DFT results

1. titanium palladium telluride (TiPd6Te) (space group P4/mmm): DFT-r2SCAN volume-normalized absorption cross section of a small nanosphere in water (400–700 nm) 11 μm²/μm³, volume-normalized absorption cross section of a small nanosphere in water (700–1350 nm) 4.1 μm²/μm³
2. intermetallic Ca4PdAg2 (space group R-3m): DFT-r2SCAN shortest Ca–Ag bond length 3.08 Å, shortest Ca–Pd bond length 3.11 Å
3. junction between InGaN (In fraction 0.0625) and In0.25Al0.1875Ga0.5625N, (10−10) orientation, at the in-plane lattice constant of GaN: HSE06+SOC conduction band offset (second layer relative to the first layer) -0.252 eV, theoretical band gap Eg of the first layer 2.99 eV
4. HfNa2TeO6 (space group P2_1/c), (010)-oriented surface: DFT-r2SCAN surface energy γ 1.5 J/m2
5. BaLaRh4 (space group F-43m), (100) surface, ending in half a plane of La over 2 Rh: DFT-r2SCAN electron work function 2.8 eV
6. ZnV2O6 (zinc metavanadate) (space group P-1), at 600 K: DFT-r2SCAN lattice thermal conductivity along the a axis within a single 100 nm grain 1.9 W m-1 K-1, b-axis κph within one 100 nm crystallite 1.9 W m-1 K-1, κL along c in a single 100 nm grain 2.1 W m-1 K-1
7. potassium strontium hafnium hydride (K2SrHfH8) (space group I-4): DFT-r2SCAN ΔHf -0.4 eV/atom
8. double perovskite ReMgSr2O6, (100)-oriented surface, top layer O, then O: DFT-r2SCAN sphere-integrated magnetic moment of the topmost rhenium atoms 0.26 μ_B
9. Sr4NaB3N6 (space group Im-3m): SG4 ΔHf -1.0 eV/atom
10. Ag2Sr2TeSeF2 (space group P4mm): DFT-HSE06 ion-clamped dielectric constant 5.21, real part of the refractive index 2.28, n_max − n_min 0.265, sub-bandgap reflectance 0.153, electronic polarizability αe 23.9 Å³ per formula unit
11. C12H15CuN3O5 (space group P-1): r2SCAN+rVV10 shifted to the HSE06 gap direct optical absorption onset E_onset at 1 μm⁻¹ 4.51 eV, theoretical absorption onset relative to the band gap 0.46 eV, direct optical absorption onset E_onset at 10 μm⁻¹ 5.21 eV, direct optical absorption coefficient α at λ = 589 nm 0.00 per μm, ideal solar cell efficiency η (thickness L = 0.5 μm, direct absorption) 0.0 %
12. La4PdO7 (space group C2/m): DFT-r2SCAN ΔHf -3.2 eV/atom